Computed values

With r2SCAN+SOC, we obtain for p-type transport in Sn4SeS3 in Pm, monoclinic (remark: The undoped crystal's own electrons and holes change the coefficient by 10 μV/K or more up to 10¹⁸ per cm³ at 900 K, and the second set's often at heavier doping and lower temperature too. Those values hang on the gap, and on giving electrons and holes the same relaxation time. r2SCAN usually makes a gap too narrow. HSE06 gives these bands a gap of 0.99 eV) a Seebeck coefficient at 600 K and a carrier concentration of 1e+18 cm⁻³ of 552 uV/K, a Seebeck coefficient at 600 K and a carrier concentration of 1e+19 cm⁻³ of 354 uV/K, a Seebeck coefficient at 600 K and a carrier concentration of 1e+20 cm⁻³ of 158 uV/K and a Seebeck coefficient at 600 K and a carrier concentration of 1e+21 cm⁻³ of 69 uV/K.

With HSE06+SOC, we obtain for holes in C14 HfAl2 in P63/mmc a Seebeck coefficient at 600 K and a carrier concentration of 1e+21 cm⁻³ of 41 uV/K.

With r2SCAN+SOC, we obtain for holes in wurtsalt ZnZrN2 in P3m1 a Seebeck coefficient at 600 K and a carrier concentration of 1e+18 cm⁻³ of 619 uV/K, a Seebeck coefficient at 600 K and a carrier concentration of 1e+19 cm⁻³ of 422 uV/K, a Seebeck coefficient at 600 K and a carrier concentration of 1e+20 cm⁻³ of 233 uV/K and a Seebeck coefficient at 600 K and a carrier concentration of 1e+21 cm⁻³ of 108 uV/K.

With HSE06+SOC, we obtain for electrons as charge carriers in SrCa5Se6 in C2/m, monoclinic a Seebeck coefficient at 600 K and a carrier concentration of 1e+18 cm⁻³ of -579 uV/K, a Seebeck coefficient at 600 K and a carrier concentration of 1e+19 cm⁻³ of -381 uV/K, a Seebeck coefficient at 600 K and a carrier concentration of 1e+20 cm⁻³ of -192 uV/K and a Seebeck coefficient at 600 K and a carrier concentration of 1e+21 cm⁻³ of -53 uV/K.

Calculations on electrons as charge carriers in cervantite (antimony dioxide) with HSE06+SOC yield a Seebeck coefficient at 600 K and a carrier concentration of 1e+18 cm⁻³ of -605 uV/K, a Seebeck coefficient at 600 K and a carrier concentration of 1e+19 cm⁻³ of -407 uV/K, a Seebeck coefficient at 600 K and a carrier concentration of 1e+20 cm⁻³ of -214 uV/K and a Seebeck coefficient at 600 K and a carrier concentration of 1e+21 cm⁻³ of -61 uV/K.

With HSE06+SOC, we obtain for electrons as charge carriers in La4Zr3O12 in P-1, triclinic a Seebeck coefficient at 600 K and a carrier concentration of 1e+18 cm⁻³ of -680 uV/K, a Seebeck coefficient at 600 K and a carrier concentration of 1e+19 cm⁻³ of -482 uV/K, a Seebeck coefficient at 600 K and a carrier concentration of 1e+20 cm⁻³ of -284 uV/K and a Seebeck coefficient at 600 K and a carrier concentration of 1e+21 cm⁻³ of -100 uV/K.

With r2SCAN+SOC, we obtain for electrons as charge carriers in Sn7GeO16 in Immm, orthorhombic a Seebeck coefficient at 600 K and a carrier concentration of 1e+18 cm⁻³ of -391 uV/K, a Seebeck coefficient at 600 K and a carrier concentration of 1e+19 cm⁻³ of -202 uV/K and a Seebeck coefficient at 600 K and a carrier concentration of 1e+20 cm⁻³ of -65 uV/K.

Calculations on p-type transport in K4Na2TeO6 in P21/c, monoclinic with r2SCAN+SOC (remark: The holes are so heavy that they may hop rather than move in bands, which the calculation assumes) yield a Seebeck coefficient at 600 K and a carrier concentration of 1e+18 cm⁻³ of 835 uV/K, a Seebeck coefficient at 600 K and a carrier concentration of 1e+19 cm⁻³ of 636 uV/K, a Seebeck coefficient at 600 K and a carrier concentration of 1e+20 cm⁻³ of 438 uV/K and a Seebeck coefficient at 600 K and a carrier concentration of 1e+21 cm⁻³ of 239 uV/K.

Calculations on p-type transport in BiScTeO6 in P-31c, trigonal with r2SCAN+SOC yield a Seebeck coefficient at 600 K and a carrier concentration of 1e+18 cm⁻³ of 532 uV/K, a Seebeck coefficient at 600 K and a carrier concentration of 1e+19 cm⁻³ of 336 uV/K, a Seebeck coefficient at 600 K and a carrier concentration of 1e+20 cm⁻³ of 165 uV/K and a Seebeck coefficient at 600 K and a carrier concentration of 1e+21 cm⁻³ of 83 uV/K.

Calculations on electrons as charge carriers in nitrate of potash phase IV with r2SCAN+SOC (remark: The electrons are so heavy that they may hop rather than move in bands, which the calculation assumes) yield a Seebeck coefficient at 600 K and a carrier concentration of 1e+18 cm⁻³ of -805 uV/K, a Seebeck coefficient at 600 K and a carrier concentration of 1e+19 cm⁻³ of -606 uV/K, a Seebeck coefficient at 600 K and a carrier concentration of 1e+20 cm⁻³ of -408 uV/K and a Seebeck coefficient at 600 K and a carrier concentration of 1e+21 cm⁻³ of -208 uV/K.

With r2SCAN+SOC, we obtain for p-type transport in CaS2O3·6H2O in P-1, triclinic (remark: The holes are so heavy that they may hop rather than move in bands, which the calculation assumes) a Seebeck coefficient at 600 K and a carrier concentration of 1e+18 cm⁻³ of 813 uV/K, a Seebeck coefficient at 600 K and a carrier concentration of 1e+19 cm⁻³ of 614 uV/K, a Seebeck coefficient at 600 K and a carrier concentration of 1e+20 cm⁻³ of 416 uV/K and a Seebeck coefficient at 600 K and a carrier concentration of 1e+21 cm⁻³ of 213 uV/K.

With r2SCAN+SOC, we obtain for p-type transport in Ge3SeS2 in P21/m, monoclinic (remark: The undoped crystal's own electrons and holes change the coefficient by 10 μV/K or more up to 10¹⁸ per cm³ at 600 K and up to 10¹⁹ at 900 K, and the second set's often at heavier doping and lower temperature too. Those values, of which some even have their sign reversed, hang on the gap, and on giving electrons and holes the same relaxation time. r2SCAN usually makes a gap too narrow. HSE06 gives these bands a gap of 0.88 eV) a Seebeck coefficient at 600 K and a carrier concentration of 1e+18 cm⁻³ of 518 uV/K, a Seebeck coefficient at 600 K and a carrier concentration of 1e+19 cm⁻³ of 374 uV/K, a Seebeck coefficient at 600 K and a carrier concentration of 1e+20 cm⁻³ of 187 uV/K and a Seebeck coefficient at 600 K and a carrier concentration of 1e+21 cm⁻³ of 62 uV/K.

With r2SCAN+SOC, we obtain for electrons as charge carriers in ZnAl2B28 in P1, triclinic (remark: The undoped crystal's own electrons and holes change the coefficient by 10 μV/K or more up to 10¹⁹ per cm³ at 900 K, and the second set's often at heavier doping and lower temperature too. Those values hang on the gap, and on giving electrons and holes the same relaxation time. r2SCAN usually makes a gap too narrow. HSE06 gives these bands a gap of 1.27 eV) a Seebeck coefficient at 600 K and a carrier concentration of 1e+18 cm⁻³ of -641 uV/K, a Seebeck coefficient at 600 K and a carrier concentration of 1e+19 cm⁻³ of -450 uV/K, a Seebeck coefficient at 600 K and a carrier concentration of 1e+20 cm⁻³ of -256 uV/K and a Seebeck coefficient at 600 K and a carrier concentration of 1e+21 cm⁻³ of -73 uV/K.

Calculations on p-type transport in Zn3BeS4 in R3m, rhombohedral with HSE06+SOC yield a Seebeck coefficient at 600 K and a carrier concentration of 1e+18 cm⁻³ of 630 uV/K, a Seebeck coefficient at 600 K and a carrier concentration of 1e+19 cm⁻³ of 433 uV/K, a Seebeck coefficient at 600 K and a carrier concentration of 1e+20 cm⁻³ of 242 uV/K and a Seebeck coefficient at 600 K and a carrier concentration of 1e+21 cm⁻³ of 99 uV/K.

Calculations on electrons in Cu2WO4 in P-1 with HSE06+SOC (remark: The electrons are so heavy that they may hop rather than move in bands, which the calculation assumes) yield a Seebeck coefficient at 600 K and a carrier concentration of 1e+18 cm⁻³ of -763 uV/K, a Seebeck coefficient at 600 K and a carrier concentration of 1e+19 cm⁻³ of -565 uV/K, a Seebeck coefficient at 600 K and a carrier concentration of 1e+20 cm⁻³ of -366 uV/K and a Seebeck coefficient at 600 K and a carrier concentration of 1e+21 cm⁻³ of -170 uV/K.

With HSE06+SOC, we obtain for electrons as charge carriers in Sr6SnO8 in Fm-3m, cubic a Seebeck coefficient at 600 K and a carrier concentration of 1e+18 cm⁻³ of -466 uV/K, a Seebeck coefficient at 600 K and a carrier concentration of 1e+19 cm⁻³ of -271 uV/K and a Seebeck coefficient at 600 K and a carrier concentration of 1e+20 cm⁻³ of -105 uV/K.

With r2SCAN+SOC, we obtain for holes in α-As2Te3 in C2/m (remark: The undoped crystal's own electrons and holes change the coefficient by 10 μV/K or more up to 10¹⁹ per cm³ at 600 K and up to 10²⁰ at 900 K, and the second set's often at heavier doping and lower temperature too. Those values, of which some even have their sign reversed, hang on the gap, and on giving electrons and holes the same relaxation time. r2SCAN usually makes a gap too narrow. HSE06 gives these bands a gap of 0.58 eV) a Seebeck coefficient at 600 K and a carrier concentration of 1e+18 cm⁻³ of 110 uV/K, a Seebeck coefficient at 600 K and a carrier concentration of 1e+19 cm⁻³ of 376 uV/K, a Seebeck coefficient at 600 K and a carrier concentration of 1e+20 cm⁻³ of 218 uV/K and a Seebeck coefficient at 600 K and a carrier concentration of 1e+21 cm⁻³ of 89 uV/K.

With HSE06+SOC, we obtain for p-type transport in bismuth sesquioxide in P21/c, monoclinic a Seebeck coefficient at 600 K and a carrier concentration of 1e+18 cm⁻³ of 692 uV/K, a Seebeck coefficient at 600 K and a carrier concentration of 1e+19 cm⁻³ of 494 uV/K, a Seebeck coefficient at 600 K and a carrier concentration of 1e+20 cm⁻³ of 297 uV/K and a Seebeck coefficient at 600 K and a carrier concentration of 1e+21 cm⁻³ of 107 uV/K.

With HSE06+SOC, we obtain for electrons as charge carriers in MgHgSi2P4 in I-4, tetragonal a Seebeck coefficient at 600 K and a carrier concentration of 1e+18 cm⁻³ of -523 uV/K, a Seebeck coefficient at 600 K and a carrier concentration of 1e+19 cm⁻³ of -329 uV/K, a Seebeck coefficient at 600 K and a carrier concentration of 1e+20 cm⁻³ of -174 uV/K and a Seebeck coefficient at 600 K and a carrier concentration of 1e+21 cm⁻³ of -82 uV/K.

With HSE06+SOC, we obtain for p-type transport in potassium hexanitroruthenate(II) in R-3, rhombohedral (remark: The holes are so heavy that they may hop rather than move in bands, which the calculation assumes) a Seebeck coefficient at 600 K and a carrier concentration of 1e+18 cm⁻³ of 760 uV/K, a Seebeck coefficient at 600 K and a carrier concentration of 1e+19 cm⁻³ of 562 uV/K, a Seebeck coefficient at 600 K and a carrier concentration of 1e+20 cm⁻³ of 363 uV/K and a Seebeck coefficient at 600 K and a carrier concentration of 1e+21 cm⁻³ of 159 uV/K.

With r2SCAN+SOC, we obtain for p-type transport in rock-salt caesium fluoride a Seebeck coefficient at 600 K and a carrier concentration of 1e+18 cm⁻³ of 855 uV/K, a Seebeck coefficient at 600 K and a carrier concentration of 1e+19 cm⁻³ of 657 uV/K, a Seebeck coefficient at 600 K and a carrier concentration of 1e+20 cm⁻³ of 459 uV/K and a Seebeck coefficient at 600 K and a carrier concentration of 1e+21 cm⁻³ of 266 uV/K.

Calculations on holes in AgAlSnSe4 in I-4 with HSE06+SOC yield a Seebeck coefficient at 600 K and a carrier concentration of 1e+18 cm⁻³ of 640 uV/K, a Seebeck coefficient at 600 K and a carrier concentration of 1e+19 cm⁻³ of 445 uV/K, a Seebeck coefficient at 600 K and a carrier concentration of 1e+20 cm⁻³ of 276 uV/K and a Seebeck coefficient at 600 K and a carrier concentration of 1e+21 cm⁻³ of 153 uV/K.

Calculations on electrons as charge carriers in orthorhombic caesium aluminium hydride with r2SCAN+SOC yield a Seebeck coefficient at 600 K and a carrier concentration of 1e+18 cm⁻³ of -727 uV/K, a Seebeck coefficient at 600 K and a carrier concentration of 1e+19 cm⁻³ of -529 uV/K, a Seebeck coefficient at 600 K and a carrier concentration of 1e+20 cm⁻³ of -332 uV/K and a Seebeck coefficient at 600 K and a carrier concentration of 1e+21 cm⁻³ of -140 uV/K.

With r2SCAN+SOC, we obtain for electrons as charge carriers in rock-salt scandium monoantimonide in Fm-3m, cubic (remark: The undoped crystal's own electrons and holes change the coefficient by 10 μV/K or more up to 10²¹ per cm³ at 300 K, up to 10²¹ at 600 K and up to 10²¹ at 900 K, and the second set's often at heavier doping and lower temperature too. Those values hang on the overlap, and on giving electrons and holes the same relaxation time. r2SCAN can close a real gap. HSE06 gives these bands no gap) a Seebeck coefficient at 600 K and a carrier concentration of 1e+18 cm⁻³ of -10 uV/K, a Seebeck coefficient at 600 K and a carrier concentration of 1e+19 cm⁻³ of -10 uV/K, a Seebeck coefficient at 600 K and a carrier concentration of 1e+20 cm⁻³ of -10 uV/K and a Seebeck coefficient at 600 K and a carrier concentration of 1e+21 cm⁻³ of -14 uV/K.